First-principles data

Compound  Symmetry  System  Theory  Remark  Result
BaCaAgZn  Amm2  -  r²SCAN  -  dNN(Ag–Zn) 2.69 Å; dNN(Ca–Zn) 3.15 Å; dNN(Ba–Zn) 3.45 Å
K2PtI6  P4/mnc  -  r2SCAN shifted to the HSE06 gap with spin–orbit coupling  -  calculated offset of the absorption onset above the band gap 0.17 eV; threshold energy for direct absorption of 10 per micrometer 1.74 eV; direct contribution to the absorption coefficient at 589 nm 30 per μm; limiting efficiency of a 0.5-micrometre-thick solar cell based on the direct absorption spectrum 27.9 %
Tb2O3  Ia-3  -  r²SCAN  -  one-dimensional r.m.s. amplitude of vibration of terbium atoms at 298 K 0.062 Å; one-dimensional r.m.s. amplitude of vibration of oxygen atoms at 298 K 0.075 Å
Er3GaS6  Cmc2_1  -  r2SCAN shifted to the HSE06 gap  -  refractive index at 589 nm for light polarized along a 2.56; refractive index along the b axis at 589 nm 2.51; refractive index at 589 nm for light polarized along c 2.57
C12H14N2NiO4  C2/c  -  r2SCAN+rVV10  -  number of electrons in occupied 2p states per N atom 3.8; N 2p-band center vs. VBM (occupied states) -5.52 eV; number of electrons in occupied 1s states per H atom 0.7; H 1s-band center vs. VBM (occupied states) -6.02 eV; number of electrons in occupied 3d states per Ni atom 8.3; Ni 3d-band center vs. VBM (occupied states) -1.34 eV
BiCoSbO6  P4_2nm  at T = 600 K  r2SCAN+U  -  third-order anharmonic force in classically sampled thermal configurations as a percent of the harmonic force 20; % of heat-carrying phonon scattering from 4ph processes 7; percentage contribution of tunneling to thermal conductivity 7
ZnScF5  C2/c  p-type carriers  HSE06 with spin–orbit coupling  -  maximum PF/τ at 300 K 9.7 ×10¹⁰ W/(m K² s); maximum PF/τ at 600 K 14 ×10¹⁰ W/(m K² s); maximum PF/τ at 900 K 14 ×10¹⁰ W/(m K² s)
Ru3Pt5  P4/mmm  -  r²SCAN  -  mean Bader charge on ruthenium atoms 0.39 e; mean Bader charge on platinum atoms -0.23 e
LiAgMnI4  I-4  -  r2SCAN+U+rVV10  -  average phonon frequency of the Li atoms 286 cm-1; average phonon frequency of the Ag atoms 68 cm-1; average phonon frequency of the Mn atoms 152 cm-1; average phonon frequency of the I atoms 73 cm-1
VCo4Pt  P6/mmm  -  r²SCAN  -  real part of the dielectric constant at a wavelength of 633 nm -0.36; imaginary relative permittivity (2nk) at 633 nm 30
Pbcn Mo2C(101) on P63/mmc SrIn2P2(0001)  -  -  r2SCAN+rVV10  this method failed a lab check: work of separation  ideal work of separation 2.69 J m⁻²
Pt2AgSe4  P2/m  chlorine on the selenium site (Cl_Se) (next to 1 Ag and 3 Pt), site fraction 1/16  r2SCAN+D3(BJ)  -  calculated largest spacing between adjacent energy levels near the Fermi level 0.257 eV; calculated electronic gap between occupied and empty levels 0.000 eV
Pd3CuZn (001) surface  Cmcm  6.1-Å-thick slab  r2SCAN+SOC  -  near-Fermi-level density of states (DOS, window half-width ≈ 0.2 eV) 0.504 states/eV per atom
SnFe3Ge2  P6/mmm  under uniaxial strain of -1.5% in the [11-20] direction  BEEF-vdW  -  atomic volume 15.6 Å^3/atom
AlSiCN  P3m1  -  r²SCAN  without LO-TO splitting  maximum zone-center phonon frequency (no LO-TO splitting) 801 cm-1
Cs2Sn2O3  Pnma  -  HSE  -  calculated smallest valence-to-conduction band separation at the same k-point 3.45 eV; calculated band gap in the presence of spin-orbit coupling 3.41 eV